- Sc6RhAs2 in P-62m: r2SCAN meta-GGA unit cell volume (9 atoms) 181.3 Å³, volume per atom 20.14 Å³
- Au₂Ga₂SbBi₃ in No. 6: MACE-MPA-0 (machine-learned potential) unit cell volume (Z = 1) 212.3 Å³